{"formula": "Fe2SnP", "sg": "Pmmn", "xc": "r2SCAN meta-GGA", "volume of the unit cell (8 atoms) [Å³]": 119.5}
{"formula": "monoclinic Cd6S2SeTe3", "sg": "Cm", "xc": "Stillinger-Weber (force field)", "cell volume [Å³]": 711.9, "number of formula units Z": 2}
{"formula": "Y5CuAg4", "sg": "P4/mmm", "xc": "r2SCAN meta-GGA", "volume of the conventional unit cell [Å³]": 232.2, "number of formula units Z": 1}
{"formula": "cubic TaTlSr2O6", "sg": "Fm-3m", "xc": "DFT (PBEsol)", "unit cell volume (Z = 4) [Å³]": 570.3}
{"formula": "trigonal InMgRbBr6", "sg": "P312", "xc": "r2SCAN meta-GGA", "unit cell volume [Å³]": 322.0, "number of formula units Z": 1, "volume per atom [Å³]": 35.77}
{"formula": "cubic Al5Y3S12", "sg": "Ia-3d", "xc": "r2SCAN meta-GGA", "cell volume V [Å³]": 3286, "number of atoms in the cell": 160}
{"formula": "monoclinic BiPTe2IBr", "sg": "Pm", "xc": "HSE06+D3(BJ)", "cell volume [Å³]": 184.4, "number of atoms in the cell": 6, "volume per atom [Å³]": 30.74}
{"formula": "MgGa2S4", "sg": "C2/c", "xc": "HSE06 hybrid DFT", "cell volume (84 atoms) [Å³]": 1787}
{"formula": "fluorite-type LaH2", "sg": "Fm-3m", "xc": "r²SCAN+D4", "volume of the conventional unit cell [Å³]": 179.0, "number of atoms in the cell": 12, "volume per atom [Å³]": 14.92}
{"formula": "Sn8PbSi", "sg": "I-4", "xc": "PET-OMAD-S (machine-learned potential)", "unit cell volume [Å³]": 671.5, "number of formula units Z": 2, "volume per atom [Å³]": 33.57}
{"formula": "monoclinic Nb2Ru2C3", "sg": "C2/m", "xc": "DFT (PBEsol)", "conventional cell volume (Z = 2) [Å³]": 163.1}
{"formula": "monoclinic Si6GeSn5", "sg": "Cm", "xc": "DFT (PBEsol)", "volume of the unit cell (24 atoms) [Å³]": 662.6}
{"formula": "hexagonal Hg9Fe2K", "sg": "P6/mmm", "xc": "MACE-MPA-0 (machine-learned potential)", "volume of the unit cell [Å³]": 314.2, "number of atoms in the cell": 12}
{"formula": "tetragonal Bi2Sm3", "sg": "I4/mmm", "xc": "r2SCAN meta-GGA", "unit-cell volume (Z = 4) [Å³]": 639.4}
{"formula": "triclinic InZn12Cs7Se16", "sg": "P1", "xc": "r²SCAN+rVV10", "cell volume (Z = 1) [Å³]": 1022, "volume per atom [Å³]": 28.39}
{"formula": "tetragonal SnCoZnSe4", "sg": "I-42m", "xc": "r2SCAN meta-GGA", "conventional cell volume [Å³]": 706.2, "number of formula units Z": 4}
{"formula": "trigonal TaAuCu2Te4", "sg": "P-3m1", "xc": "r²SCAN+rVV10", "unit cell volume [Å³]": 188.6, "number of atoms in the cell": 8}
{"formula": "monoclinic WTa6Si7", "sg": "C2/m", "xc": "DFT-LDA", "unit cell volume [Å³]": 431.4, "number of formula units Z": 2}
{"formula": "monoclinic Hg2Cd2SeTe3", "sg": "Cm", "xc": "DFT (PBEsol)", "unit cell volume [Å³]": 1057, "number of atoms in the cell": 32, "volume per atom [Å³]": 33.03}
{"formula": "tetragonal In3Zr", "sg": "I4/mmm", "xc": "r²SCAN+D3(BJ)-ATM", "cell volume V (8 atoms) [Å³]": 176.7}
{"formula": "RuCo2Si6", "sg": "P-3m1", "xc": "DFT (PBEsol)", "unit-cell volume [Å³]": 119.0, "number of atoms in the cell": 9}
{"formula": "rhombohedral C3H9AlO9", "sg": "R-3", "xc": "r²SCAN+rVV10", "volume of the conventional unit cell (hexagonal axes) [Å³]": 1304, "number of atoms in the cell": 132}
{"formula": "NiBe3", "sg": "Pm-3m", "xc": "DFT (PBEsol)", "volume of the conventional unit cell [Å³]": 33.27, "number of formula units Z": 1}
{"formula": "D0c AlPt3", "xc": "WC", "cell volume V [Å³]": 235.4, "number of atoms in the cell": 16, "volume per atom [Å³]": 14.71}
{"formula": "pyrite-type SiP2", "sg": "Pa-3", "xc": "DFT-LDA", "unit cell volume [Å³]": 182.3, "number of formula units Z": 4}
{"formula": "Rb2AgInF6", "sg": "Fm-3m", "xc": "r2SCAN meta-GGA", "volume of the unit cell (40 atoms) [Å³]": 709.2}
{"formula": "monoclinic AlBa2LiS4", "sg": "P2_1/m", "xc": "r2SCAN meta-GGA", "unit-cell volume (Z = 2) [Å³]": 400.0}
{"formula": "orthorhombic Ta6ScGe", "sg": "Cmcm", "xc": "r2SCAN meta-GGA", "conventional cell volume [Å³]": 2941, "number of formula units Z": 20, "volume per atom [Å³]": 18.38}
{"formula": "Sc2Si4O11", "sg": "P-1", "xc": "DFT-LDA", "unit cell volume [Å³]": 232.5, "number of atoms in the cell": 17, "volume per atom [Å³]": 13.67}
{"formula": "triclinic Zr2SO3I4", "sg": "P1", "xc": "SevenNet-l3i5+D3(BJ) (machine-learned potential)", "cell volume (Z = 1) [Å³]": 278.4}
{"formula": "In4P3Sb", "sg": "P3m1", "xc": "WC", "unit-cell volume [Å³]": 224.5, "number of formula units Z": 1}
{"formula": "rhombohedral Zn3Sn2O5", "sg": "R3m", "xc": "DFT (PBE)", "volume of the conventional unit cell (hexagonal axes) [Å³]": 448.1, "number of formula units Z": 3, "volume per atom [Å³]": 14.94}